{"formula": "LaBS3", "sg": "P21/m", "xc": "DFT (r2SCAN)", "mean Bader charge (La) [e]": 1.99, "mean Bader charge (B) [e]": 1.77, "mean Bader charge (S) [e]": -1.25}
{"formula": "Li₂MnBr₅", "sg": "Cm", "xc": "r2SCAN+U+rVV10", "electron density of states mass [m_e]": 1.7, "effective density of conduction states at 300 K [per cm³]": 5.6e+19, "distance to the next conduction band of its spin [eV]": 2.84, "hole mass [m_e]": 2.1, "hole density of states mass [m_e]": 3.3, "effective density of valence states at 300 K [per cm³]": 1.5e+20}